Calculated properties

formula	space group	method	hyperbolic bandwidth [eV]	average interband contribution to Im(ε) in the 800–2500 nm range
Te3Se	Cmmm	r2SCAN+rVV10	0.00	25
Sr-Cu-Au-Ga compound SrCuAu4Ga2	R-3m	r²SCAN	0.20	30
Y-Zr-Pd compound YZr2Pd9	P4/mmm	r²SCAN	0.00	5.0
Y-Cu-Ga compound Y4Cu3Ga	R-3m	r²SCAN	0.00	27
ZrZnAl4	Cmmm	r²SCAN	0.00	43
Ta3Zn	P4/mmm	r²SCAN	0.00	32
Mg-Ni-Ir-In compound Mg4NiIrIn2	P-6m2	r²SCAN	0.00	23
Ca-Ni-Sn compound Ca3Ni6Sn5	Immm	r²SCAN	0.00	33
Sr2PdSb3 (strontium palladium antimonide)	Pmm2	r2SCAN+rVV10	0.20	21
Ca-Pd-Zn-Sn compound Ca2Pd3ZnSn4	P-4m2	r²SCAN	0.00	28
Ru	P63/mmc	r²SCAN	0.00	68
Hf4InGeC2	P-6m2	r²SCAN	0.00	27